Computed values

1. C22H13IO2 (P-1): r2SCAN+rVV10 valence-band separation Ev1 − Ev2 0.12 eV
2. SrTa2V2O11 (Cm): r2SCAN valence-band separation Ev1 − Ev2 0.07 eV
3. KSrAsO4 (P212121): r2SCAN valence-band separation Ev1 − Ev2 0.00 eV
4. C2H6KO6P (P21/c): r2SCAN+rVV10 valence-band separation Ev1 − Ev2 0.00 eV
5. Sr2NiHfO6 (Fm-3m): r2SCAN+U valence-band separation Ev1 − Ev2 0.00 eV
6. C6H14N2O9 (C2/c): r2SCAN+rVV10 valence-band separation Ev1 − Ev2 0.00 eV
7. rock salt BaO: r2SCAN valence-band separation Ev1 − Ev2 0.14 eV
8. Ge2Sb2Se5 (P-3m1): r2SCAN+rVV10 valence-band separation Ev1 − Ev2 0.60 eV
9. LaAg2BiO2Se2 (P4mm): r2SCAN valence-band separation Ev1 − Ev2 0.00 eV
10. C31H26N2O4S2 (P1): r2SCAN+rVV10 valence-band separation Ev1 − Ev2 0.13 eV
11. Ba7Ge(BO3)6 (R-3): r2SCAN valence-band separation Ev1 − Ev2 0.00 eV
12. CaLaAl3O7 (P21): r2SCAN valence-band separation Ev1 − Ev2 0.00 eV
13. KGa3Cl8 (C2/m): r2SCAN+rVV10 valence-band separation Ev1 − Ev2 0.65 eV
14. Li2BaAs2 (I4/mmm): r2SCAN valence-band separation Ev1 − Ev2 0.00 eV
15. NaTlPb2Cl8 (P2/m): r2SCAN+rVV10 valence-band separation Ev1 − Ev2 0.28 eV
16. Rb2NpNb3O12 (R-3m): r2SCAN valence-band separation Ev1 − Ev2 0.02 eV
17. LiScGe2O6 (P21/c): r2SCAN valence-band separation Ev1 − Ev2 0.00 eV
18. KTlCaCl4 (I4mm): r2SCAN+rVV10 valence-band separation Ev1 − Ev2 0.15 eV
19. Sr3Zr2O7 (I4/mmm): r2SCAN valence-band separation Ev1 − Ev2 0.00 eV
20. Ba2HfP2N6 (R-3m): r2SCAN valence-band separation Ev1 − Ev2 0.35 eV
21. Tl3Ge2Br2Cl5 (I4/mmm): r2SCAN+rVV10 valence-band separation Ev1 − Ev2 0.40 eV
22. AuInSnSe3 (Cmcm): r2SCAN+rVV10 valence-band separation Ev1 − Ev2 0.39 eV
23. W2MoSe2S4 (P3m1): r2SCAN+rVV10 valence-band separation Ev1 − Ev2 0.13 eV
24. C16H12N2O6Zn (P-1): r2SCAN+rVV10 valence-band separation Ev1 − Ev2 0.07 eV
25. C5H5AuClNO (P-1): r2SCAN+rVV10 valence-band separation Ev1 − Ev2 0.03 eV
26. LiSrSb (Pnma): r2SCAN+rVV10 valence-band separation Ev1 − Ev2 0.08 eV
27. Sr2ZrSnO6 (Fm-3m): r2SCAN valence-band separation Ev1 − Ev2 0.00 eV
28. Ba2LaInTe5 (Cmc21): r2SCAN+rVV10 valence-band separation Ev1 − Ev2 0.00 eV
29. La2YScO6 (P21/c): r2SCAN valence-band separation Ev1 − Ev2 0.00 eV
30. BaMgCdAs2 (P3m1): r2SCAN+rVV10 valence-band separation Ev1 − Ev2 0.00 eV
31. PbTe (Cm): r2SCAN+rVV10 valence-band separation Ev1 − Ev2 0.20 eV
32. RbLiAc2O4 (Cmcm): r2SCAN valence-band separation Ev1 − Ev2 0.00 eV